Simulation summary

1. KFeSi3O8 (P-1): r²SCANh unit-cell volume (26 atoms) 376.2 Å³
2. Pb3Bi2S6 (lead bismuth sulfide) (Cmcm): PBE0 (remark: it relaxed far from the starting structure) unit-cell volume (44 atoms) 1153 Å³